Simulation summary

Within MACE-MPA-0 (machine-learned potential), MoFe4Au [F-43m] is found to have a cell volume V of 306.6 Å³ and a number of formula units Z of 4.